Calculated properties

LiLuNiSn in F-43m by r2SCAN+rVV10 -> unit-cell volume (Z = 4) 261.3 Å³, volume per atom 16.33 Å³
silver in R-3m, rhombohedral by GGA-PBEsol -> unit-cell volume (hexagonal axes, 9 atoms) 149.8 Å³
Th2YSi2 in P4/mbm, tetragonal by r²SCAN -> unit-cell volume 252.3 Å³, number of atoms in the cell 10, volume per atom 25.23 Å³
MnMgSi in P4/nmm, tetragonal by r²SCAN -> unit-cell volume 94.25 Å³, number of formula units Z 2, volume per atom 15.71 Å³